DFT results

At the r²SCAN+U level, SrLa3Mn3CrO12 (#146) (600 K) shows a third-order force as a percentage of the second-order force for classical thermal displacements of 21, a four-phonon scattering as a percentage of all scattering of heat-carrying phonons of 26 and a coherence contribution to lattice thermal conductivity in percent of 59.
At the DFT-r2SCAN level, RhSbO4 (#14) (300 K) shows a third-order force as a percentage of the second-order force for classical thermal displacements of 12, a four-phonon scattering as a percentage of all scattering of heat-carrying phonons of 24 and a coherence contribution to lattice thermal conductivity in percent of 1.
At the DFT-r2SCAN level, Mg2SnSiP4 (#82) (600 K) shows a third-order force as a percentage of the second-order force for classical thermal displacements of 24, a four-phonon scattering as a percentage of all scattering of heat-carrying phonons of 12 and a coherence contribution to lattice thermal conductivity in percent of 2.
At the r²SCAN+rVV10 level, Ga2TeSe4 (#87) (600 K) shows a third-order force as a percentage of the second-order force for classical thermal displacements of 24, a four-phonon scattering as a percentage of all scattering of heat-carrying phonons of 14 and a coherence contribution to lattice thermal conductivity in percent of 5.
At the DFT-r2SCAN level, SrTm2O4 (#62) (300 K) shows a third-order force as a percentage of the second-order force for classical thermal displacements of 15, a four-phonon scattering as a percentage of all scattering of heat-carrying phonons of 6 and a coherence contribution to lattice thermal conductivity in percent of 7.
At the DFT-r2SCAN level, Al4CON2 (#121) (300 K) shows a third-order force as a percentage of the second-order force for classical thermal displacements of 12, a four-phonon scattering as a percentage of all scattering of heat-carrying phonons of 4 and a coherence contribution to lattice thermal conductivity in percent of 0.00.
According to r²SCAN+rVV10, MnAsSe4 (C2/m) (at 600 K) has a third-order force as a percentage of the second-order force for classical thermal displacements of 27, a four-phonon scattering as a percentage of all scattering of heat-carrying phonons of 11 and a coherence contribution to lattice thermal conductivity in percent of 3.
At the DFT-r2SCAN level, Cu2ZnSiTeS3 (#8) (600 K) shows a third-order force as a percentage of the second-order force for classical thermal displacements of 29, a four-phonon scattering as a percentage of all scattering of heat-carrying phonons of 21 and a coherence contribution to lattice thermal conductivity in percent of 6.